When ordered Ba0.8Ca0.2Se (space group R-3m, no. 166) is calculated with r²SCAN+rVV10, the isochoric specific heat at 298 K is 0.247 J/(g K). We ran r²SCAN on Tb5O4(SeO3)2Cl3 (space group C2/m) and found that its isochoric specific heat at 298 K is 0.334 J/(g K).